crystal & symmetry & theory & calculated VBM–CBM gap [eV] \\
\hline
OsCs$_2$Br$_6$ & Fm$\bar{3}$m, no. 225 & r2SCAN+rVV10 & 0.33 \\
InCu$_2$Li$_6$ & Immm, no. 71 & HSE06 & 0.00 \\